DFT results

pyrochlore scandium disilicate (Fd3̄m), Zr substitutional on Sc
functional: r²SCAN with HSE06 band edges
zero-phonon line for hole capture in charge state 0: 4.66 eV
structural relaxation energy after a defect of charge 0 captures a hole: 0.75 eV
mean phonon energy of the q → q + 1 hole-capture transition with q = 0: 78 meV
PL peak position for radiative hole capture by the 0 charge state: 3.90 eV

orthorhombic ZrLu₂O₅ (Cmcm), Cl substitutional on O, 8f (0, 0.05, 0.62)
functional: r²SCAN with HSE06 band edges
zero-phonon line for hole capture in charge state 0: 4.55 eV
structural relaxation energy after a defect of charge 0 captures a hole: 1.17 eV
PL peak position for radiative hole capture by the 0 charge state: 3.38 eV
PL band width W(300 K) for hole capture by the 0 state: 0.65 eV

molybdenite (molybdenum disulfide) (P6₃/mmc), Pd substitutional on Mo
functional: hybrid DFT (HSE06)
zero-phonon energy for electron capture at a centre of charge 0: 0.84 eV
lattice relaxation energy for electron capture by the 0 charge state: 0.13 eV
average phonon energy for electron capture in charge state 0: 26 meV
lower bound on the electron–phonon coupling strength (Huang–Rhys S) for electron capture at defect charge 0: 5.2
classical electron capture barrier for charge state 0: 0.91 eV
peak emission energy E_em for electron capture at charge 0 (if radiative): 0.70 eV

trigonal NbAl₃Ca₃Si₂O₁₄ (P321), N substitutional on O, on the 6g position, fractional coordinates 0.09, 0.23, 0.76
functional: r²SCAN with HSE06 band edges
zero-phonon energy for electron capture at a centre of charge 0: 3.36 eV
lattice relaxation energy for electron capture by the 0 charge state: 1.58 eV
average phonon energy for electron capture in charge state 0: 66 meV
lower bound on the electron–phonon coupling strength (Huang–Rhys S) for electron capture at defect charge 0: 23.9
classical electron capture barrier for charge state 0: 0.50 eV
peak emission energy E_em for electron capture at charge 0 (if radiative): 1.78 eV